First-principles data

## Y3GaGe2 in #63
PBE results
crystallographic density Dx: 5.72 g/cm^3
decomposition energy ΔEd (compound minus competing phases): 15 meV atom⁻¹
atomization energy per atom: 4.60 eV atom⁻¹
N(EF): 0.62 per eV per atom

## MnAu in #129
r²SCAN results
crystallographic density Dx: 12.75 g/cm^3
decomposition energy ΔEd (compound minus competing phases): 40 meV atom⁻¹
atomization energy per atom: 3.63 eV atom⁻¹
N(EF): 0.35 per eV per atom

## spinel ZnCo2S4
r²SCAN results
crystallographic density Dx: 4.70 g/cm^3
decomposition energy ΔEd (compound minus competing phases): 5 meV atom⁻¹
atomization energy per atom: 3.89 eV atom⁻¹

## ZrRhGe in #189
r²SCAN results
crystallographic density Dx: 8.88 g/cm^3
decomposition energy ΔEd (compound minus competing phases): 18 meV atom⁻¹
atomization energy per atom: 5.99 eV atom⁻¹
N(EF): 0.67 per eV per atom

## zinkosite (ZnSO4)
r²SCAN results
crystallographic density Dx: 3.91 g/cm^3
decomposition energy ΔEd (compound minus competing phases): -50 meV atom⁻¹
atomization energy per atom: 4.20 eV atom⁻¹
expt.: density 3.883 g/cm³ (zinkosite, 298 K), cohesive energy 2389 kJ/mol (atomisation enthalpy at 298 K)

## Sr2AsI in R-3m
r2SCAN+rVV10 results
crystallographic density Dx: 4.42 g/cm^3
decomposition energy ΔEd (compound minus competing phases): -57 meV atom⁻¹
atomization energy per atom: 3.81 eV atom⁻¹

## AgIrF8 in #90
PBE results
crystallographic density Dx: 3.37 g/cm^3
decomposition energy ΔEd (compound minus competing phases): 12 meV atom⁻¹
atomization energy per atom: 3.30 eV atom⁻¹
N(EF): 0.52 per eV per atom

## MnFeCr2O8 in #51
r2SCAN+U results
crystallographic density Dx: 3.80 g/cm^3
decomposition energy ΔEd (compound minus competing phases): 81 meV atom⁻¹

## Rb2Mn5O8 in #5
r²SCAN results
crystallographic density Dx: 4.05 g/cm^3
atomization energy per atom: 4.66 eV atom⁻¹

## Li2CoH7 in Fmm2
r²SCAN results
crystallographic density Dx: 1.94 g/cm^3
atomization energy per atom: 2.64 eV atom⁻¹

## Na5Sc3Zr2Se10 in #12, no spin
r2SCAN+rVV10 results
crystallographic density Dx: 4.52 g/cm^3
atomization energy per atom: 4.59 eV atom⁻¹
N(EF): 0.216 per eV per atom

## K2SiO3 in #12
r2SCAN+rVV10 results
crystallographic density Dx: 2.70 g/cm^3
atomization energy per atom: 5.08 eV atom⁻¹
expt.: K2SiO3 (phase not stated): density 2.27 g/cm³

## Fe3CoSi2 in #164
r²SCAN results
crystallographic density Dx: 7.40 g/cm^3
decomposition energy ΔEd (compound minus competing phases): 34 meV atom⁻¹
atomization energy per atom: 4.95 eV atom⁻¹
N(EF): 0.47 per eV per atom

## BaBC3N3 in #167
r²SCAN results
crystallographic density Dx: 3.01 g/cm^3
decomposition energy ΔEd (compound minus competing phases): 489 meV atom⁻¹
atomization energy per atom: 6.01 eV atom⁻¹

## MgAs4 in #92
r²SCAN results
crystallographic density Dx: 4.58 g/cm^3
atomization energy per atom: 2.94 eV atom⁻¹
expt.: density 4.62 g/cm³

## Cs2Ca2BrCl5 in #139
r2SCAN+rVV10 results
crystallographic density Dx: 3.16 g/cm^3
decomposition energy ΔEd (compound minus competing phases): 3 meV atom⁻¹
atomization energy per atom: 4.00 eV atom⁻¹

## EuThN2 in #166
r²SCAN results
crystallographic density Dx: 9.81 g/cm^3
decomposition energy ΔEd (compound minus competing phases): -53 meV atom⁻¹
atomization energy per atom: 6.04 eV atom⁻¹
N(EF): 0.65 per eV per atom

## KGe3AsSe5 in #1
r²SCAN results
crystallographic density Dx: 4.28 g/cm^3
decomposition energy ΔEd (compound minus competing phases): 55 meV atom⁻¹
atomization energy per atom: 3.25 eV atom⁻¹

## Ir2Al2Si in #164
r²SCAN results
crystallographic density Dx: 10.32 g/cm^3
atomization energy per atom: 6.02 eV atom⁻¹
N(EF): 0.35 per eV per atom

## GaGeTe in #164
r2SCAN+rVV10 results
crystallographic density Dx: 5.05 g/cm^3
decomposition energy ΔEd (compound minus competing phases): 14 meV atom⁻¹
atomization energy per atom: 3.45 eV atom⁻¹
expt.: GaGeTe (rhombohedral, R-3m): density 5.3 g/cm³ (directly measured, below X-ray density)

## SrCaPd2H4 in #99
r²SCAN results
crystallographic density Dx: 5.42 g/cm^3
decomposition energy ΔEd (compound minus competing phases): 25 meV atom⁻¹
atomization energy per atom: 3.28 eV atom⁻¹
N(EF): 0.21 per eV per atom

## Mn(NH3)2Br2 in #12
r2SCAN+rVV10 results
crystallographic density Dx: 2.99 g/cm^3
decomposition energy ΔEd (compound minus competing phases): -44 meV atom⁻¹
atomization energy per atom: 3.42 eV atom⁻¹

## Cr3Si-type V3Ge
PBE results
crystallographic density Dx: 6.93 g/cm^3
decomposition energy ΔEd (compound minus competing phases): -88 meV atom⁻¹
atomization energy per atom: 5.30 eV atom⁻¹
N(EF): 1.81 per eV per atom

## Ac2O3 in #164
r2SCAN+rVV10 results
crystallographic density Dx: 9.21 g/cm^3
decomposition energy ΔEd (compound minus competing phases): -476 meV atom⁻¹
atomization energy per atom: 6.90 eV atom⁻¹
expt.: density 9.19 g/cm³ (hexagonal, 293 K)